DFT results

Ca2Pd3GaSi4 (P-4m2); r2SCAN meta-GGA; unscreened plasma energy of free electrons 5.15 eV; least unscreened plasma energy over polarisations 3.92 eV; lowest plasmon 15.47 eV; plasmonic quality −ε1/ε2 at 633 nm 0.53; sunlight absorbed by an opaque piece 38 %; daylight through a 10 nm film 39 %